Compound & Functional & Work of separation [J/m^2] & Shortest nearest-neighbor distance across the interface [angstrom] & Interface dipole [eV] \\
\hline
AlAs(111)A/CaAgP(101̄0) & r²SCAN+rVV10 & 1.61 & 2.33 & 0.88 \\
HgCdTe₂(100) [zincblende (110)]/cubic GaN(110), fit 2 & r²SCAN+rVV10 & 0.844 & 2.27 & -0.370 \\
cubic CdS(111)A/rhombohedral Al₂O₃(0001) & r²SCAN+rVV10 & 1.08 & 2.33 & -0.401 \\
P4/nmm WO3(001) on Fd-3m Y2Ti2O7(100) & r²SCAN+rVV10 & 0.899 & 2.02 & 0.773 \\